DFT (r2SCAN) predicts that La8Ga2Al (Immm) has an unscreened free-electron (Drude) plasma energy of 2.46 eV, a lowest principal unscreened plasma frequency of 2.36 eV, a lowest plasmon energy ħω_pl of 10.87 eV, a LSPR quality factor −ε′/ε″ (λ = 633 nm) of 0.42, a solar absorptance at zero transmittance of 33 % and a visible light transmittance of a 10 nm film of 19 %.

DFT (r2SCAN) predicts that TiIr3B4 (P63/m) has an unscreened free-electron (Drude) plasma energy of 2.68 eV, a lowest principal unscreened plasma frequency of 2.20 eV, a solar absorptance at zero transmittance of 48 %, a visible light transmittance of a 10 nm film of 20 %, a spectral width of the hyperbolic regime of 0.00 eV and an avg. Im ε$_{inter}$ for λ from 800 to 2500 nm of 27.

DFT (r2SCAN) predicts that orthorhombic HfNiSi$_3$ (Cmmm) has an unscreened free-electron (Drude) plasma energy of 3.48 eV, a lowest principal unscreened plasma frequency of 2.28 eV, a lowest plasmon energy ħω_pl of 19.20 eV, a solar absorptance at zero transmittance of 43 %, a visible light transmittance of a 10 nm film of 21 % and a spectral width of the hyperbolic regime of 0.00 eV.

DFT (r2SCAN) gives hexagonal CaPdPb (P$\bar{6}$2m) an unscreened free-electron (Drude) plasma energy of 3.69 eV, a lowest principal unscreened plasma frequency of 3.35 eV, a lowest plasmon energy ħω_pl of 10.29 eV, a solar absorptance at zero transmittance of 43 %, a visible light transmittance of a 10 nm film of 24 % and a spectral width of the hyperbolic regime of 0.00 eV.

DFT (r2SCAN) gives Y3Zr7Ir4 (C2/m) an unscreened free-electron (Drude) plasma energy of 2.12 eV, a lowest principal unscreened plasma frequency of 1.76 eV, a lowest plasmon energy ħω_pl of 14.43 eV, a solar absorptance at zero transmittance of 45 %, a visible light transmittance of a 10 nm film of 28 % and a spectral width of the hyperbolic regime of 0.00 eV.

DFT (r2SCAN) gives hexagonal LaAgSi (P6$_3$mc) an unscreened free-electron (Drude) plasma energy of 1.86 eV, a lowest principal unscreened plasma frequency of 0.94 eV, a lowest plasmon energy ħω_pl of 12.74 eV, a solar absorptance at zero transmittance of 50 %, a visible light transmittance of a 10 nm film of 34 % and a spectral width of the hyperbolic regime of 0.03 eV.

DFT (r2SCAN) gives rhombohedral Sc$_4$Ni$_2$CuZn (R$\bar{3}$m) an unscreened free-electron (Drude) plasma energy of 4.57 eV, a lowest plasmon energy ħω_pl of 13.56 eV, a solar absorptance at zero transmittance of 41 %, a visible light transmittance of a 10 nm film of 43 %, a spectral width of the hyperbolic regime of 0.00 eV and an avg. Im ε$_{inter}$ for λ from 800 to 2500 nm of 18.

DFT (r2SCAN) predicts that rhombohedral SrAu$_4$Zn$_2$Al (R$\bar{3}$m) has an unscreened free-electron (Drude) plasma energy of 5.97 eV, a lowest principal unscreened plasma frequency of 3.55 eV, a lowest plasmon energy ħω_pl of 11.65 eV, a LSPR quality factor −ε′/ε″ (λ = 633 nm) of 0.39, a solar absorptance at zero transmittance of 27 % and a visible light transmittance of a 10 nm film of 21 %.

DFT (r2SCAN) predicts that orthorhombic Mg$_2$CuIn$_3$ (Cmcm) has an unscreened free-electron (Drude) plasma energy of 6.72 eV, a lowest principal unscreened plasma frequency of 5.76 eV, a lowest plasmon energy ħω_pl of 11.68 eV, a LSPR quality factor −ε′/ε″ (λ = 633 nm) of 1.3, a solar absorptance at zero transmittance of 18 % and a visible light transmittance of a 10 nm film of 16 %.

DFT (r2SCAN) predicts that hexagonal AcPd$_2$Al$_3$ (P6/mmm) has an unscreened free-electron (Drude) plasma energy of 5.65 eV, a lowest principal unscreened plasma frequency of 5.33 eV, a lowest plasmon energy ħω_pl of 13.83 eV, a LSPR quality factor −ε′/ε″ (λ = 633 nm) of 0.19, a solar absorptance at zero transmittance of 39 % and a visible light transmittance of a 10 nm film of 29 %.

DFT (r2SCAN) gives hexagonal LaSc$_2$Zn$_6$ (P6/mmm) an unscreened free-electron (Drude) plasma energy of 4.07 eV, a lowest principal unscreened plasma frequency of 3.29 eV, a lowest plasmon energy ħω_pl of 12.99 eV, a LSPR quality factor −ε′/ε″ (λ = 633 nm) of 0.48, a solar absorptance at zero transmittance of 38 % and a visible light transmittance of a 10 nm film of 33 %.

DFT (r2SCAN) gives hexagonal Nb$_4$SnGeB$_2$ (P$\bar{6}$m2) an unscreened free-electron (Drude) plasma energy of 3.76 eV, a lowest principal unscreened plasma frequency of 3.55 eV, a lowest plasmon energy ħω_pl of 19.57 eV, a solar absorptance at zero transmittance of 48 %, a visible light transmittance of a 10 nm film of 26 % and a spectral width of the hyperbolic regime of 0.00 eV.

DFT (r2SCAN) predicts that orthorhombic Cu$_6$Au$_5$Si (Immm) has an unscreened free-electron (Drude) plasma energy of 6.12 eV, a lowest principal unscreened plasma frequency of 5.28 eV, a LSPR quality factor −ε′/ε″ (λ = 633 nm) of 1.4, a solar absorptance at zero transmittance of 25 %, a visible light transmittance of a 10 nm film of 37 % and a spectral width of the hyperbolic regime of 0.00 eV.

DFT (r2SCAN) predicts that rhombohedral BaAuZn$_2$ (R3m) has an unscreened free-electron (Drude) plasma energy of 5.03 eV, a lowest principal unscreened plasma frequency of 2.80 eV, a lowest plasmon energy ħω_pl of 7.57 eV, a LSPR quality factor −ε′/ε″ (λ = 633 nm) of 0.96, a solar absorptance at zero transmittance of 37 % and a visible light transmittance of a 10 nm film of 48 %.

DFT (r2SCAN) gives cubic Y$_2$CuAl (Fm$\bar{3}$m) an unscreened free-electron (Drude) plasma energy of 3.09 eV, a lowest plasmon energy ħω_pl of 12.78 eV, a LSPR quality factor −ε′/ε″ (λ = 633 nm) of 0.04, a solar absorptance at zero transmittance of 48 %, a visible light transmittance of a 10 nm film of 31 % and an avg. Im ε$_{inter}$ for λ from 800 to 2500 nm of 28.

DFT (r2SCAN) predicts that tetragonal La$_3$MgAg$_2$ (P4/mmm) has an unscreened free-electron (Drude) plasma energy of 3.83 eV, a lowest principal unscreened plasma frequency of 3.63 eV, a lowest plasmon energy ħω_pl of 10.45 eV, a LSPR quality factor −ε′/ε″ (λ = 633 nm) of 0.37, a solar absorptance at zero transmittance of 40 % and a visible light transmittance of a 10 nm film of 31 %.